| Compound | Space group | Case | Theory | Remark | Result |
|---|---|---|---|---|---|
| Al2Ca2BaGe2 | Immm | - | r2SCAN | - | unscreened plasma energy of free electrons 2.47 eV; least unscreened plasma energy over polarisations 0.88 eV; lowest plasmon 0.76 eV; width of clear window above plasmon 0.00 eV; sunlight absorbed by an opaque piece 59 %; daylight through a 10 nm film 29 % |
| Al7Y12Ge | I4/mcm | - | r2SCAN | - | elastic constant (C11) 119 GPa; elastic constant (C12) 29.3 GPa; elastic constant (C13) 34.6 GPa; elastic constant (C33) 120 GPa; elastic constant (C44) 42.9 GPa; elastic constant (C66) 38.8 GPa |
| Mg3BeO4 | I-42m | - | MACE-MPA-0 (machine-learned potential) | - | lowest optical phonon at the zone centre (negative if imaginary) 267.3 cm⁻¹ |
| C7H7Cl2CuNO | P-1 | - | r²SCAN+rVV10 | - | other spins edge below the valence band top 0.02 eV; other spins edge above the conduction band bottom 0.36 eV |
| C12H18N2S4 | P21/c | - | r²SCAN+rVV10 | - | mean Bader basin volume (C) 8.8 Å³; mean Bader basin volume (H) 6.3 Å³; mean Bader basin volume (N) 15.3 Å³; mean Bader basin volume (S) 25.9 Å³ |
| Ta4SiC2 | Cmcm | neutral V_Ta (4-fold site), 42-atom cell | HSE06 | - | density of states within about 0.4 eV of the Fermi level 0.278 states/eV per atom |
| PmNaK2Br6 | P21/c | - | r²SCAN+rVV10 | - | electron density of states mass 11 m_e; effective density of conduction states at 300 K 9.1e+20 per cm³; distance to the next conduction band 0.00 eV; hole mass 5.0 m_e; hole density of states mass 4.7 m_e; effective density of valence states at 300 K 2.6e+20 per cm³ |
| 3C-SiC | F-43m | interstitial H | HSE06 | - | metastable transition level above valence band (0/-1) 1.11 eV; metastable transition level below conduction band (0/-1) 1.12 eV |
| NH6O2F | Pnma | - | r²SCAN+rVV10 | - | quadrupole coupling size (O) 17.5 MHz; highest NQR line (O) 4.89 MHz; field gradient Vzz (F) 2.91 ×10²¹ V/m²; field gradient's asymmetry (F) 0.38 |
| MgBe2N2 | P-3m1 | - | r2SCAN | - | bulk modulus 198 GPa |
| AuCa2P2 | C2/m | - | r2SCAN | - | formation energy -1.04 eV/atom |
| VYN2 | P63/mmc | - | AM05 | - | volume 10.8 Å³/atom |
| FeAsSe | P21/c | (0 0 1) slab, 10.8 Å film | HISS | - | surface electron affinity 4.14 eV |
| CuPd2Ta | I4/mmm | - | PET-OMat-S (machine-learned potential) | - | bulk modulus 214 GPa |
| β-Ga2O3 | - | S_O-Si_Ga complex | HSE06 | S_O–Si_Ga(+7) may not be converged; the host may rearrange around S_O–Si_Ga(+7) | metastable transition level above valence band (+7/+6) 0.93 eV; metastable transition level below conduction band (+7/+6) 3.25 eV |
| Ru3FeLa2 | R-3m | - | r²SCAN + SOC | - | orbital moments (spins along c, Fe) 0.054 μB; orbital moments (spins along a, La) -0.002 μB; orbital moments (spins along a, Fe) 0.068 μB |